Simulation summary

With r2SCAN+rVV10, we obtain for TaN(11-20) (P-62m)/InP(100) (F-43m) a smallest cross-interface atomic separation of 1.73 Å.
With r2SCAN+rVV10, we obtain for ZrH2(101) (I4/mmm)/BaPdS2(010) (Cmcm) a smallest cross-interface atomic separation of 2.63 Å and an interface dipole Δ of 0.87 eV.
With r2SCAN+rVV10, we obtain for HfSiS(001) (P4/nmm)/Cu2HgGeS4(001) (I-42m) a smallest cross-interface atomic separation of 2.33 Å and an interface dipole Δ of -0.28 eV.
With r2SCAN+rVV10, we obtain for TaAs(101) (I4_1md)/InSb(110) (F-43m) a smallest cross-interface atomic separation of 2.64 Å and an interface dipole Δ of 0.30 eV.
With r2SCAN+rVV10, we obtain for WN(10-10) (P-6m2)/BaSi2O5(100) (Pnma) a smallest cross-interface atomic separation of 3.07 Å and an interface dipole Δ of 0.54 eV.
With r2SCAN+rVV10, we obtain for CuS(0001) (P6_3/mmc)/NdZn(111) (Pm-3m) a smallest cross-interface atomic separation of 2.37 Å.
Calculations on Fm-3m TbAs(100) on Fd-3m ZnGa2O4(100) with r2SCAN+rVV10 yield a smallest cross-interface atomic separation of 2.15 Å.
With r2SCAN+rVV10, we obtain for In(101) (I4/mmm)/PbF2(111) (Fm-3m), coincidence cell 3 a smallest cross-interface atomic separation of 2.41 Å and an interface dipole Δ of 0.263 eV.
Calculations on HfO2(001) (Pbca)/SiO2(110) (I-42d) with r2SCAN+rVV10 yield a smallest cross-interface atomic separation of 1.65 Å.
Calculations on SiO2(10-10) (P3_221)/BeSe(110) (F-43m) with r2SCAN+rVV10 yield a smallest cross-interface atomic separation of 1.49 Å.
With r2SCAN+rVV10, we obtain for TaB2(10-11) (P6/mmm)/La2O3(01-11) (P-3m1) a smallest cross-interface atomic separation of 1.47 Å and an interface dipole Δ of 1.86 eV.
With r2SCAN+rVV10, we obtain for W(100) (Im-3m)/PbS(100) (Fm-3m) a smallest cross-interface atomic separation of 2.40 Å and an interface dipole Δ of 0.13 eV.
Calculations on Ag(111) (Fm-3m)/LuTaO4(010) (P2/c) with r2SCAN+rVV10 yield a smallest cross-interface atomic separation of 2.53 Å and an interface dipole Δ of 0.509 eV.
Calculations on WSi2(001) (I4/mmm)/NbO2(101) (I4_1/a) with r2SCAN+rVV10 yield a smallest cross-interface atomic separation of 1.67 Å and an interface dipole Δ of 0.92 eV.
With r2SCAN+rVV10, we obtain for TiRu(110) (Pm-3m)/Au2O3(010) (Fdd2) a smallest cross-interface atomic separation of 1.78 Å and an interface dipole Δ of -1.36 eV.
Calculations on Co2FeGa(110) (Fm-3m)/BaNbO3(110) (Pm-3m) with r2SCAN+rVV10 yield a smallest cross-interface atomic separation of 1.89 Å.